First-principles data

| Compound | Functional | Remark | Refractive index at 1550 nm |
|---|---|---|---|
| amorphous Sb–Se (48 at.% Sb and 52 at.% Se) | r2SCAN with HSE06's shift | a learned potential made the glass | 3.684 |
| amorphous Ge28Se72 | r2SCAN with HSE06's shift | a learned potential made the glass | 2.457 |
| amorphous In–Si–Se (19 at.% In, 17 at.% Si and 64 at.% Se) | r2SCAN with HSE06's shift | a learned potential made the glass | 2.359 |